Simulation summary

r2SCAN+rVV10 run on orthorhombic Ba₅As₂PO (Cmc2₁, no. 36) finished: largest sphere-integrated spin magnetisation = 0.28 μB, energy of the lowest competing magnetic order relative to the lowest altermagnetic order = -1.3 meV per magnetic atom
r²SCAN run on monoclinic RuYF₆ (C2/m, no. 12) finished: Weiss temperature = -4.4 K
r2SCAN and r2SCAN+rVV10 run on Ba2MgSbAs (Cmc21) (remark: signs depend on the cell's orientation) finished: ionic Pockels tensor component r23^ion = 2.14 pm/V, ionic Pockels tensor component r42^ion = 1.40 pm/V, ionic Pockels tensor component r33^ion = -1.82 pm/V, ionic Pockels tensor component r13^ion = 1.03 pm/V, ionic Pockels tensor component r51^ion = 0.12 pm/V
r²SCAN run on tetragonal BeOsGe (I4mm, no. 107) finished: ΔE_f = -0.19 eV/atom
r²SCAN run on monoclinic KDy(SO₄)₂·H₂O (P2₁/c, no. 14) finished: modulus of hydrostatic compression = 37.2 GPa
r2SCAN+rVV10 run on orthorhombic ScAuCaTe₃ (Cmcm, no. 63) finished: E_hull = 86 meV atom⁻¹, cohesive energy of the solid = 4.13 eV/atom, density = 6.76 g/cm3, energy of formation including the spin-orbit interaction = -1.162 eV/atom
r2SCAN with HSE06 band edges run on Zn2TiO4 (P4322), Zn on Ti's site, in the growth that favours it most finished: formation energy (charge -2, Fermi level at VBM) = 5.45 eV
r²SCAN run on rhombohedral CrGaO₃ (R3̄, no. 148) finished: density = 5.82 g/cm3, signed distance to the hull of all other phases (positive above) = 19 meV atom⁻¹, cohesive energy of the solid = 5.21 eV/atom